{"compound": "TiTa2C3", "space_group": "Immm", "method": "r²SCAN", "50 K vibrational entropy [J/(mol K)]": 6.0, "100 K vibrational entropy [J/(mol K)]": 27.0, "200 K vibrational entropy [J/(mol K)]": 70.2, "298 K vibrational entropy [J/(mol K)]": 108.6, "600 K vibrational entropy [J/(mol K)]": 195.0, "1000 K vibrational entropy [J/(mol K)]": 267.6}
{"compound": "Ni2Ge3O8", "space_group": "C2/m, No. 12", "method": "r2SCAN+U", "50 K vibrational entropy [J/(mol K)]": 8, "100 K vibrational entropy [J/(mol K)]": 38, "200 K vibrational entropy [J/(mol K)]": 120, "298 K vibrational entropy [J/(mol K)]": 202, "600 K vibrational entropy [J/(mol K)]": 389, "1000 K vibrational entropy [J/(mol K)]": 545}
{"compound": "HfP2S8", "space_group": "P-4n2, No. 118", "method": "r2SCAN+rVV10", "50 K vibrational entropy [J/(mol K)]": 35, "100 K vibrational entropy [J/(mol K)]": 97, "200 K vibrational entropy [J/(mol K)]": 210, "298 K vibrational entropy [J/(mol K)]": 296, "600 K vibrational entropy [J/(mol K)]": 471, "1000 K vibrational entropy [J/(mol K)]": 607}
{"compound": "NiP2O6", "space_group": "C2/c, No. 15", "method": "r2SCAN+U", "50 K vibrational entropy [J/(mol K)]": 6.3, "100 K vibrational entropy [J/(mol K)]": 27.0, "200 K vibrational entropy [J/(mol K)]": 81.0, "298 K vibrational entropy [J/(mol K)]": 129.6, "600 K vibrational entropy [J/(mol K)]": 246.6, "1000 K vibrational entropy [J/(mol K)]": 349.2}
{"compound": "BiCu2O2(PO4)", "space_group": "Pnma, No. 62", "method": "r²SCAN", "50 K vibrational entropy [J/(mol K)]": 18, "100 K vibrational entropy [J/(mol K)]": 59, "200 K vibrational entropy [J/(mol K)]": 139, "298 K vibrational entropy [J/(mol K)]": 205, "600 K vibrational entropy [J/(mol K)]": 349, "1000 K vibrational entropy [J/(mol K)]": 468}
{"compound": "Li2MnBr4", "space_group": "Cmmm", "method": "r2SCAN+U", "50 K vibrational entropy [J/(mol K)]": 39.9, "100 K vibrational entropy [J/(mol K)]": 110.6, "200 K vibrational entropy [J/(mol K)]": 212.1, "298 K vibrational entropy [J/(mol K)]": 277.2, "600 K vibrational entropy [J/(mol K)]": 396.9, "1000 K vibrational entropy [J/(mol K)]": 485.8}
{"compound": "MnGeO3 ilmenite", "method": "r2SCAN+U", "50 K vibrational entropy [J/(mol K)]": 3.5, "100 K vibrational entropy [J/(mol K)]": 17.5, "200 K vibrational entropy [J/(mol K)]": 53.5, "298 K vibrational entropy [J/(mol K)]": 86.5, "600 K vibrational entropy [J/(mol K)]": 160.0, "1000 K vibrational entropy [J/(mol K)]": 220.5}
{"compound": "NdMgSi2", "space_group": "I41/amd, No. 141", "method": "r²SCAN", "50 K vibrational entropy [J/(mol K)]": 8.4, "100 K vibrational entropy [J/(mol K)]": 32.8, "200 K vibrational entropy [J/(mol K)]": 78.8, "298 K vibrational entropy [J/(mol K)]": 112.8, "600 K vibrational entropy [J/(mol K)]": 178.8, "1000 K vibrational entropy [J/(mol K)]": 228.8}
{"compound": "WAl12", "space_group": "Im-3, No. 204", "method": "r²SCAN", "50 K vibrational entropy [J/(mol K)]": 12, "100 K vibrational entropy [J/(mol K)]": 70, "200 K vibrational entropy [J/(mol K)]": 211, "298 K vibrational entropy [J/(mol K)]": 320, "600 K vibrational entropy [J/(mol K)]": 533, "1000 K vibrational entropy [J/(mol K)]": 697}
{"compound": "Zn3In2Se6", "space_group": "R3, No. 146", "method": "r2SCAN+rVV10", "50 K vibrational entropy [J/(mol K)]": 64, "100 K vibrational entropy [J/(mol K)]": 165, "200 K vibrational entropy [J/(mol K)]": 319, "298 K vibrational entropy [J/(mol K)]": 420, "600 K vibrational entropy [J/(mol K)]": 607, "1000 K vibrational entropy [J/(mol K)]": 747}
{"compound": "NaGaO2", "space_group": "Pna21", "method": "r²SCAN", "50 K vibrational entropy [J/(mol K)]": 5.2, "100 K vibrational entropy [J/(mol K)]": 20.8, "200 K vibrational entropy [J/(mol K)]": 54.8, "298 K vibrational entropy [J/(mol K)]": 83.2, "600 K vibrational entropy [J/(mol K)]": 144.0, "1000 K vibrational entropy [J/(mol K)]": 192.4}
{"compound": "InHfSbO6", "space_group": "P-31c, No. 163", "method": "r²SCAN", "50 K vibrational entropy [J/(mol K)]": 11.7, "100 K vibrational entropy [J/(mol K)]": 43.2, "200 K vibrational entropy [J/(mol K)]": 110.7, "298 K vibrational entropy [J/(mol K)]": 171.0, "600 K vibrational entropy [J/(mol K)]": 304.2, "1000 K vibrational entropy [J/(mol K)]": 414.0}
{"compound": "brannerite-type MnV2O6", "space_group": "C2/m", "method": "r2SCAN+U", "50 K vibrational entropy [J/(mol K)]": 8.1, "100 K vibrational entropy [J/(mol K)]": 37.8, "200 K vibrational entropy [J/(mol K)]": 106.2, "298 K vibrational entropy [J/(mol K)]": 164.7, "600 K vibrational entropy [J/(mol K)]": 295.2, "1000 K vibrational entropy [J/(mol K)]": 403.2, "measured": "standard entropy = 198.7 J/(mol K) (298 K)"}
{"compound": "LaMoO4F", "space_group": "C2/m, No. 12", "method": "r²SCAN", "50 K vibrational entropy [J/(mol K)]": 23.1, "100 K vibrational entropy [J/(mol K)]": 62.3, "200 K vibrational entropy [J/(mol K)]": 130.9, "298 K vibrational entropy [J/(mol K)]": 182.0, "600 K vibrational entropy [J/(mol K)]": 287.0, "1000 K vibrational entropy [J/(mol K)]": 371.7}
{"compound": "ZnCo3O7", "space_group": "R-3, No. 148", "method": "r2SCAN+U", "50 K vibrational entropy [J/(mol K)]": 7, "100 K vibrational entropy [J/(mol K)]": 30, "200 K vibrational entropy [J/(mol K)]": 94, "298 K vibrational entropy [J/(mol K)]": 158, "600 K vibrational entropy [J/(mol K)]": 315, "1000 K vibrational entropy [J/(mol K)]": 446}
{"compound": "C8H10N4O2", "space_group": "P21/c, No. 14", "method": "r2SCAN+rVV10", "50 K vibrational entropy [J/(mol K)]": 22, "100 K vibrational entropy [J/(mol K)]": 62, "200 K vibrational entropy [J/(mol K)]": 144, "298 K vibrational entropy [J/(mol K)]": 218, "600 K vibrational entropy [J/(mol K)]": 425, "1000 K vibrational entropy [J/(mol K)]": 638}